According to r²SCAN+rVV10, Tl3IClF in P21/m has a mean Bader charge (Tl) of 0.70 e, a mean Bader charge (I) of -0.59 e, a mean Bader charge (Cl) of -0.72 e and a mean Bader charge (F) of -0.80 e.

According to r2SCAN, monoclinic Au3GeP7 in P2_1/m, no. 11 has a mean Bader charge (Au) of -0.16 e, a mean Bader charge (Ge) of 0.67 e and a mean Bader charge (P) of -0.03 e.

According to r2SCAN, rhombohedral SnIr3La2 in R-3m, no. 166 has a mean Bader charge (La) of 1.44 e, a mean Bader charge (Ir) of -1.08 e and a mean Bader charge (Sn) of 0.36 e.

At the r2SCAN level, Ti8Rh3Pd in P4/mmm shows a mean Bader charge (Rh) of -1.61 e and a mean Bader charge (Pd) of -1.45 e.

According to r2SCAN, tetragonal CrNbTa2 in P4/mmm, no. 123 has a mean Bader charge (Ta) of 0.11 e, a mean Bader charge (Nb) of 0.06 e and a mean Bader charge (Cr) of -0.28 e.

At the r²SCAN+rVV10 level, Sc2HfSb3 in I4/mmm shows a mean Bader charge (Sc) of 1.56 e, a mean Bader charge (Hf) of 1.59 e and a mean Bader charge (Sb) of -1.57 e.

At the r2SCAN level, monoclinic SnPd8Sb2 in Cm, no. 8 shows a mean Bader charge (Pd) of -0.25 e, a mean Bader charge (Sn) of 0.80 e and a mean Bader charge (Sb) of 0.61 e.

According to r2SCAN, orthorhombic PdRhB in Fdd2, no. 43 has a mean Bader charge (Rh) of -0.12 e, a mean Bader charge (Pd) of -0.02 e and a mean Bader charge (B) of 0.15 e.

At the r2SCAN level, triclinic Rh7Ni3 in P-1, no. 2 shows a mean Bader charge (Ni) of 0.21 e and a mean Bader charge (Rh) of -0.09 e.

At the r²SCAN+rVV10 level, K3U2VTe6 in C2/m shows a mean Bader charge (K) of 0.79 e, a mean Bader charge (U) of 1.75 e, a mean Bader charge (V) of 1.14 e and a mean Bader charge (Te) of -1.17 e.

According to r2SCAN, trigonal Zr8C3Sb2N3 in P-3m1, no. 164 has a mean Bader charge (Zr) of 1.79 e, a mean Bader charge (C) of -2.08 e, a mean Bader charge (Sb) of -1.08 e and a mean Bader charge (N) of -1.97 e.

According to r2SCAN, monoclinic Ir4Co3Fe2 in C2/m, no. 12 has a mean Bader charge (Fe) of 0.51 e, a mean Bader charge (Co) of 0.27 e and a mean Bader charge (Ir) of -0.46 e.